Computed values

| Compound | Space group | System | Functional | Remark | Result |
|---|---|---|---|---|---|
| MgInVCl6 | C2 | - | HSE06 | - | magnitude of the largest V magnetic moment within atomic spheres 1.76 μ_B |
| MnRh2Zn6 | C2/m | - | r2SCAN | - | elastic shear modulus 49.8 GPa; E-modulus 133 GPa; Poisson's ratio σ 0.33; ρ_calc 8.76 g cm⁻³; bulk modulus B 131 GPa; universal elastic anisotropy index 1.9 |
| C2H4K2N2O5 | P21/c | - | r2SCAN+rVV10 | - | dE_g/dP -26.5 meV/GPa; calculated band gap volume deformation potential 0.64 eV; calculated rate of change of the minimum vertical gap with the natural logarithm of volume 0.61 eV; bulk modulus B 24.1 GPa |
| CuZnGaSe3 | Cm | Mg incorporated on the Ga sublattice, in the growth that favours it most | r2SCAN with HSE06 band edges | - | formation energy at the VBM for charge state 0 0.36 eV; formation energy at the VBM for charge state -1 0.68 eV |
| hexagonal Ti2AlN (0001)/cubic ZnS (111)B Schottky contact, lattice match 3 | - | - | r2SCAN+rVV10 with HSE06 band edges | this method failed a lab check: a barrier's change between two metals on one substrate | E_c − E_F at the interface 1.27 eV; E_F − E_v at the interface 2.14 eV |
| CsNaHgO2 | I4mm | - | PBEsol | - | formation energy per atom -0.97 eV per atom |
| ScB4 | P4/mbm | - | r2SCAN | - | dν/dP of the highest-wavenumber mode 9.5 cm-1/GPa; γ_i of the highest-frequency mode 1.25; minimum mode Grüneisen parameter for frequencies at or above 50 cm-1 -0.11; elastic bulk modulus 182 GPa |
| Zn2SnAs3 | Cc | neutral Sn vacancy, 36-atom cell, from the pure elements | PBEsol | - | formation enthalpy 1.35 eV |
| Mn4NiIn5 | P4/mmm | - | PET-OMat-S (machine-learned potential) | - | lowest Γ-point phonon frequency excluding acoustic modes (imaginary reported as negative) 41.80 cm⁻¹ |
| Sr3MoO6 | R-3 | - | r2SCAN | - | ω_LO,max 683 cm⁻¹ |
| MgCdTe2 | Amm2 | - | PBEsol+D3 | - | calculated direct band gap 1.369 eV |
| MgGa2S4 (magnesium gallium sulfide) | C2/c | - | r2SCAN | - | average net Bader charge per Mg atom 1.71 e; average net Bader charge per Ga atom 1.33 e; average net Bader charge per S atom -1.09 e |
| CuMg2InS4 | I-42m | - | r2SCAN | - | formation energy per atom -1.13 eV per atom |
| Mg4TaPt5 | P4/mmm | - | r2SCAN | - | Re ε_r at 633 nm wavelength -8.7; imaginary part of the relative permittivity at 633 nm 16 |
| SnNb2O6 (tin niobate) | R3m | - | r2SCAN | - | formation energy per atom -2.56 eV per atom |
| Ca3Cu2Si3 | Cmcm | - | r2SCAN | - | R at λ = 450 nm 44 %; R at λ = 550 nm 50 %; R at λ = 633 nm 48 %; R at λ = 650 nm 47 % |
| NaSr2GaP3 | C2/m | - | r2SCAN | - | energy separation ΔE to the next valence band 0.19 eV |
| MnC2 | P6/mmm | on the lattice of MnB2 | HSE06 | - | density of states N(E) averaged over approximately E_F ± 0.4 eV 0.360 states/eV per atom; maximum zone-centre phonon frequency ω_max of the modelled cell 444.5 cm⁻¹; largest atomic spin magnetic moment 4.021 μ_B |
| Rb2UTaO6 | Fm-3m | - | r2SCAN+U | - | E above hull 12 meV per atom; ρ_calc 7.77 g cm⁻³ |
| amorphous Hf65Ti19La16 oxide | - | - | r2SCAN+rVV10 | a learned potential made the glass | average Born effective charge of Hf 5.02 e; average Born effective charge of La 4.36 e; average Born effective charge of O -2.53 e; average Born effective charge of Ti 4.76 e |
| YPdSi3 | I4mm | - | r2SCAN | - | imaginary part of the interband dielectric function at 0.5 eV 59; imaginary part of the interband dielectric function at 0.75 eV 33; imaginary part of the interband dielectric function at 1 eV 29; imaginary part of the interband dielectric function at 1.25 eV 31; imaginary part of the interband dielectric function at 1.5 eV 30; imaginary part of the interband dielectric function at 2 eV 23 |
| LaScPtNiZn4 | Amm2 | - | PET-OMat-S (machine-learned potential) | - | formation energy per atom -0.51 eV per atom |
| C18H22Cl4N6O4Pt | P-1 | - | r2SCAN+rVV10 | - | cohesive energy E_c including the spin-orbit interaction 4.58 eV per atom |
| Mg2BrCl3 | R-3m | O incorporated on the Cl sublattice | r2SCAN+rVV10 with HSE06 band edges | - | (+/0) level relative to the valence band maximum 1.26 eV; (+/0) level's depth below the conduction band minimum 5.26 eV; (0/−) level relative to the valence band maximum 2.01 eV; (0/−) level's depth below the conduction band minimum 4.51 eV |
| ScZnIn | P63mc | - | r2SCAN | - | plasma frequency ω_p 2.38 eV; Fermi velocity v_F (rms) 5.06 ×10⁵ m/s; bulk resistivity × electron mean free path 44.9 ×10⁻¹⁶ Ω m²; ħω_p,min 1.65 eV; largest principal value of ω_p 2.67 eV; resistivity × MFP along the best axis 36.1 ×10⁻¹⁶ Ω m² |
| NiC8H12S4 | P-1 | - | r2SCAN+rVV10 | - | electron m* at 7° relative to [01−1] 1.1 m0; electron effective mass m* along a direction tilted 17° from the reciprocal axis a* 5.2 m0; electron m* at 19° relative to [011] 7.0 m0 |
| ZrFe5Al7 | Imm2 | - | r2SCAN | - | principal EFG component V_zz at the Zr site 2.12 ×10²¹ V/m²; EFG asymmetry parameter η at the Zr site 0.29; Zr quadrupolar coupling magnitude 9.00 MHz; frequency of the uppermost Zr NQR line 2.66 MHz |
| Cs2GeO3 | Cmcm | (100) surface | r2SCAN | - | surface formation energy 0.16 J/m² |
| C14H8Cu2N6O | C2/c | O vacancy | HSE06 | - | (0/−) level relative to the valence band maximum 1.28 eV; (0/−) level's depth below the conduction band minimum 0.57 eV |
| Mg(HSeO3)2 | P21/c | holes | HSE06 + spin-orbit coupling | The holes are so heavy that they may hop rather than move in bands, which the calculation assumes | Seebeck coefficient (1e+18 cm⁻³ doping, 900 K) 824 uV/K; Seebeck coefficient (1e+19 cm⁻³ doping, 900 K) 626 uV/K; Seebeck coefficient (1e+20 cm⁻³ doping, 900 K) 427 uV/K; Seebeck coefficient (1e+21 cm⁻³ doping, 900 K) 226 uV/K |
| skutterudite Co2Ge3S3 | R-3 | (10-11) surface, ending in Ge2S2 over GeS2, from the bulk band edges | r2SCAN | - | CBM depth below vacuum 4.22 eV |
| BaAl4O7 | Pmn21 | - | r2SCAN | - | calculated minimum direct energy gap 5.27 eV |